tetragonal LaGe2 in I41/amd, using the LaSi2 cell parameters / HSE06 / density of states within about 0.2 eV of the Fermi level: 0.348 states/eV per atom
hexagonal Hf4C2TeSe in P-6m2 / r²SCAN / interband ε2 (0.5 eV): 40 / interband ε2 (0.75 eV): 36 / interband ε2 (1 eV): 28 / interband ε2 (1.25 eV): 26 / interband ε2 (1.5 eV): 22 / interband ε2 (2 eV): 13
Sr2ZnN2 in I4/mmm, Sr vacancy, in the growth that favours it most / r2SCAN with HSE06 band edges / formation energy with Fermi level in mid gap: 4.11 eV
SrSnO3–Sr0.5Ba0.5HfO3 heterointerface (substrate: SrSnO3(001)) / a dielectric-dependent hybrid+SOC / hole barrier from the first layer into the second: -0.241 eV / calculated first layer's gap: 4.281 eV / calculated second layer's gap: 5.987 eV
β-Si3N4, N monovacancy next to O incorporated on the N sublattice / HSE06 (remark: the host may rearrange around O_N–v_N(-3)) / net spin moment (charge -3): 1 μB
Fr2Se2O5 in Cm / r2SCAN+rVV10 / energy above hull: 0.0 meV/atom / density: 5.73 g/cm³ / formation energy with spin-orbit coupling: -1.351 eV/atom
tetragonal Cu3Zr4 in I4/mmm, (1 0 5) face / r²SCAN / surface energy: 1.85 J/m²
Ta6NiAl2 in P-62m / r²SCAN / states at Fermi level with spin-orbit coupling: 0.55 per eV per atom / cohesive energy with spin-orbit coupling: 6.53 eV/atom
triclinic VInNa2Cl6 in P1 / r2SCAN+U+rVV10 / effective density of valence states at 300 K: 1.3e+20 per cm³ / distance to the next valence band of its spin: 0.58 eV / distance to the valence top of the other spin: 0.13 eV
tetragonal SnIr2Zr2 in P4/mbm / r²SCAN / mean Bader charge (Zr): 1.73 e / mean Bader charge (Ir): -1.66 e / mean Bader charge (Sn): -0.12 e
trigonal GaPdNiLa in P-3m1 / r²SCAN / mean Bader basin volume (La): 22.6 Å³ / mean Bader basin volume (Ni): 16.4 Å³ / mean Bader basin volume (Pd): 21.6 Å³ / mean Bader basin volume (Ga): 17.5 Å³
Fe(110)/Co2Si-structured Ni2Si(101) interface / r2SCAN+rVV10 / work of separation: 4.48 J/m² / work of adhesion (at most twice the metal's surface energy): 4.48 J/m² / contact angle: 55 degrees / spacing: 1.78 Å
Ga7P2As2Sb3 in R3m / optB88-vdW / calculated band gap: 0.00 eV
hexagonal BN in P63/mmc, mobile electrons / r2SCAN+SOC / Seebeck coefficient at 900 K (doping 1e+18 per cm³): -702 μV/K / Seebeck coefficient at 900 K (doping 1e+19 per cm³): -504 μV/K / Seebeck coefficient at 900 K (doping 1e+20 per cm³): -308 μV/K / Seebeck coefficient at 900 K (doping 1e+21 per cm³): -133 μV/K
hexagonal CoSc2As2 in P63/mmc / r²SCAN / log moment slope with log volume: 1.28 / hydrostatic bulk modulus: 99.6 GPa
fluorite-type PtAl2 in Fm-3m / r²SCAN / mean Bader basin volume (Pt): 37.6 Å³ / mean Bader basin volume (Al): 6.9 Å³
tetragonal Al4Pt3IrLa2 in P-4m2 / r²SCAN / interband ε2 (3 eV): 8.6 / interband ε2 (5 eV): 7.8
t-HfO2(100) on a cubic CdSe(110) substrate / r2SCAN+rVV10 with HSE06 band edges / valence offset (film less substrate): -2.50 eV / conduction offset (film less substrate): 2.41 eV
rhombohedral La2ON in R-3m / r²SCAN / formation energy: -2.38 eV per atom
VNiPt14 in P4/mmm / r²SCAN / mean Bader basin volume (V): 8.8 Å³ / mean Bader basin volume (Ni): 9.8 Å³ / mean Bader basin volume (Pt): 15.7 Å³
Ga(010) on LaPO4(001) (monazite structure) / r2SCAN+rVV10 with HSE06 band edges / electron barrier: 3.18 eV
cubic ordered VW0.5Mo0.5 in Fm-3m, 6 GPa / HSE06 (remark: without LO-TO splitting) / highest zone-center phonon: 312 cm⁻¹
HfSn2 in P6222 / r²SCAN / shear modulus: 61.4 GPa / Young's modulus: 153 GPa / Poisson ratio: 0.25 / density: 10.3 g/cm³ / hydrostatic bulk modulus: 101 GPa / universal anisotropy index: 0.55
MgHf2Co2Ir2Al in P-4m2 / r²SCAN / electrons per atom (filled shells, Al 3p): 2.4 / band centre from the Fermi level (filled shells, Al 3p): -3.63 eV
4H-Ag in P63/mmc, -3% [0001] uniaxial strain / mBEEF / density of states within about 0.2 eV of the Fermi level: 0.269 states/eV per atom / mean Fermi velocity: 14.12 10⁵ m/s
orthorhombic GaMnB in Cmmm / r²SCAN / electrons per atom (filled shells, B 2p): 2.7 / band centre from the Fermi level (filled shells, B 2p): -5.61 eV
orthorhombic Ag5Pd6Mg in Cmmm / r²SCAN / interband ε2 (0.5 eV): 17 / interband ε2 (0.75 eV): 8.3 / interband ε2 (1 eV): 14 / interband ε2 (1.25 eV): 15 / interband ε2 (1.5 eV): 15 / interband ε2 (2 eV): 15
orthorhombic MnPt3Fe4 in Pmmm / HISS / magnetic moment: 2.29 μB per atom
tetragonal Pt7PdSi2 in I4/mmm / r²SCAN / states at the Fermi level: 0.48 per eV per atom
Sc9Mg3O2 in P-3m1, neutral Mg vacancy, site 2d at 1/3 2/3 0.66, Mg-rich / r²SCAN / unrelaxed formation energy: 2.73 eV
orthorhombic GaCa2Si in Amm2 / r²SCAN / elastic constant (C11): 120 GPa / elastic constant (C12): 22.0 GPa / elastic constant (C13): 23.4 GPa / elastic constant (C22): 90.8 GPa / elastic constant (C23): 24.0 GPa / elastic constant (C33): 95.3 GPa
stibnite Sb2S3 in Pnma, mobile holes (h⁺) / r2SCAN+SOC / Seebeck coefficient at 900 K (doping 1e+18 per cm³): 745 μV/K / Seebeck coefficient at 900 K (doping 1e+19 per cm³): 552 μV/K / Seebeck coefficient at 900 K (doping 1e+20 per cm³): 356 μV/K / Seebeck coefficient at 900 K (doping 1e+21 per cm³): 174 μV/K